First-principles data

SevenNet-0 (machine-learned potential) gives Ag4In3SbO4S4 (space group I4mm) a formation energy of -0.64 eV/atom. vdW-DF3-opt1 predicts that TaNbRuN3 (space group Amm2) (remark: doubtful: it includes the strain energy of another functional's geometry) has a formation energy of -0.78 eV/atom. HSE06 predicts that Pd₅AuCu₂ (space group I4/mmm, no. 139) (remark: doubtful: it includes the strain energy of another functional's geometry) has a formation energy of -0.13 eV/atom. PBEsol predicts that HfZr3Pd2 (space group P4mm) has a formation energy of -0.50 eV/atom. HSE06 gives YScAlN₃ (space group C2/m, no. 12) a formation energy of -1.56 eV/atom. PBEsol gives Al4AsBi3 (space group R3m) a formation energy of 0.02 eV/atom. r2SCAN predicts that BaMgO₂ (space group Pnma, no. 62) has a formation energy of -2.77 eV/atom. PBEsol gives Al₄V₃C₆ (space group R3̄m, no. 166) a formation energy of -0.13 eV/atom. r2SCAN predicts that RbMnIO₆ (space group P312, no. 149) has a formation energy of -1.24 eV/atom. r²SCAN+rVV10 predicts that Na₅Ge₂ (space group R3̄m, no. 166) has a formation energy of -0.10 eV/atom. r²SCAN+U gives fluorite NpO₂ a formation energy of -3.66 eV/atom. When NpO2 (Fm-3m) is measured, the formation enthalpy is -256.7 kcal/mol (298 K, oxygen bomb calorimetry). r2SCAN gives Sc₂MoGeC (space group Cmcm, no. 63) a formation energy of -0.62 eV/atom. MACE-MPA-0+D3(BJ) (machine-learned potential) gives a 2D slab of ordered Sn₀.₅Ge₀.₅Se₂ (space group C2/c, no. 15) (1 layer) a formation energy of -0.20 eV/atom. r2SCAN gives ordered GaP₀.₅Sb₀.₂₅As₀.₂₅ (space group Pm, no. 6) (2 + 2 superlattice) a formation energy of -0.37 eV/atom. r2SCAN gives LaRh6In5 (space group Cmmm) a formation energy of -0.55 eV/atom. LDA gives La₂InFeO₆ (space group R3̄, no. 148) (remark: not the ground state; doubtful: it includes the strain energy of another functional's geometry) a formation energy of -2.66 eV/atom.